At the r2SCAN+rVV10 level, Rb2LiAgCl6 (I4/mmm) shows a unit cell volume of 510.4 Å³ and a number of atoms in the cell of 20.
At the r2SCAN+rVV10 level, Na2WTcO6 (R3, No. 146) shows a cell volume (hexagonal axes) of 370.2 Å³ and a number of formula units Z of 3.
According to vdW-DF-cx, TlNaCdSnS4 (I-4, No. 82) (remark: doubtful: it relaxed to a cell whose proportions differ from the given one's by over 8%) has a unit cell volume of 418.0 Å³ and a number of atoms in the cell of 16.
According to DFT (PBEsol), TiTaGe2Si2 (F222, No. 22) has a cell volume (24 atoms) of 356.4 Å³.
At the MACE-MPA-0 (machine-learned potential) level, AgInAsCl (R3m, No. 160) shows a unit cell volume (hexagonal axes) of 346.9 Å³ and a number of formula units Z of 3.
At the SevenNet-0 (machine-learned potential) level, NiPd3Au3Al (C2/c) shows a unit-cell volume of 502.6 Å³, a number of atoms in the cell of 32 and a volume per atom of 15.71 Å³.
At the r2SCAN meta-GGA level, ordered Mg2.4Zn0.6Pt2 (R3m, No. 160) shows a cell volume (hexagonal axes, 75 atoms) of 1271 Å³.
According to Stillinger-Weber (force field), Zn5S3Te2 (C2, No. 5) has a volume of the conventional unit cell of 467.1 Å³ and a number of formula units Z of 2.
According to DFT (PBEsol), YAl2InN4 (P2/m) has a cell volume (Z = 1) of 86.61 Å³.
According to r2SCAN meta-GGA, TiNb2 (Fmmm, No. 69) has a unit-cell volume of 213.1 Å³ and a number of atoms in the cell of 12.
According to DFT (PBEsol), Pd7Cd (Fm-3m, No. 225) has a unit cell volume (Z = 4) of 479.5 Å³ and a volume per atom of 14.98 Å³.
According to r2SCAN+rVV10, potassium magnesium chloride (KMgCl3) (Pnma, No. 62) has a cell volume (20 atoms) of 468.2 Å³.
According to CHGNet 0.3.0 (machine-learned potential), iron(II) carbodiimide (FeCN2) (P63/mmc, No. 194) (remark: not the ground state) has a cell volume V (8 atoms) of 84.32 Å³ and a volume per atom of 10.54 Å³.
According to DFT (PBEsol), Fe8Pt (I4/mmm, No. 139) has a volume of the unit cell (Z = 2) of 209.9 Å³ and a volume per atom of 11.66 Å³.
At the rigid-ion Morse (force field) level, SrCo2O3 (Cmmm) (remark: doubtful: it relaxed to a cell whose proportions differ from the given one's by over 8%) shows a unit cell volume of 167.2 Å³, a number of formula units Z of 2 and a volume per atom of 13.93 Å³.
According to HSE06 hybrid DFT, TiCoSi (P63mc, No. 186) has a unit cell volume of 77.27 Å³, a number of formula units Z of 2 and a volume per atom of 12.88 Å³.
At the PET-OMAD-S (machine-learned potential) level, Sr (Im-3m) shows a cell volume V of 102.1 Å³ and a number of atoms in the cell of 2.
According to WC, NaAlAsH (P63mc, No. 186) has a volume of the unit cell of 148.2 Å³ and a number of formula units Z of 2.
According to r2SCAN+U, MnTi4SnO12 (Cmmm, No. 65) has a unit cell volume of 379.4 Å³, a number of atoms in the cell of 36 and a volume per atom of 10.54 Å³.
According to DFT (PBEsol), SrCaFeN2 (C2/m) has a volume of the unit cell (20 atoms) of 340.2 Å³ and a volume per atom of 17.01 Å³.
At the rev-vdW-DF2 level, orthorhombic GeS (Pnma) shows a cell volume V of 166.5 Å³, a number of formula units Z of 4 and a volume per atom of 20.81 Å³.
According to DFT (PBEsol), In3BiSe (P21/m, No. 11) has a unit cell volume (10 atoms) of 290.0 Å³.
According to r2SCAN meta-GGA, TiVN2 (Pmmn, No. 59) has a unit cell volume (8 atoms) of 74.32 Å³.
According to HSE06 hybrid DFT, Ti4NbVSi4 (P4/m, No. 83) has a conventional cell volume of 147.4 Å³ and a number of formula units Z of 1.
At the DFT-LDA level, Mg2Zn4TeSSe4 (C2/m) shows a conventional cell volume of 458.4 Å³ and a number of formula units Z of 2.
At the r2SCAN meta-GGA level, MgSn2O5 (C2/c, No. 15) shows a cell volume V (32 atoms) of 380.8 Å³.
According to DFT-LDA, gallium(III) arsenide (GaAs) (Cmc21, No. 36) has a cell volume of 177.6 Å³ and a number of formula units Z of 4.
According to DFT (PBEsol), Ir4Ni (Immm) has a cell volume V of 134.0 Å³ and a number of atoms in the cell of 10.
According to r2SCAN meta-GGA, CsIrF6 (P-1, No. 2) has a volume of the conventional unit cell of 141.5 Å³ and a number of formula units Z of 1.
At the r2SCAN+rVV10 level, Cs2FeSbSe5 (C2/m, No. 12) shows a volume of the unit cell of 1268 Å³ and a number of formula units Z of 4.
At the r2SCAN+D3(BJ)-ATM level, Sr3VAsO8 (R3m) shows a unit-cell volume (hexagonal axes, 39 atoms) of 540.1 Å³ and a volume per atom of 13.85 Å³.
According to r2SCAN meta-GGA, semi-Heusler copper manganese antimonide (remark: not the ground state) has a unit cell volume (Z = 4) of 225.9 Å³.